1. La11In8Ga12ZrO48 (F222): r²SCAN total magnetic moment 0.00 μB per formula unit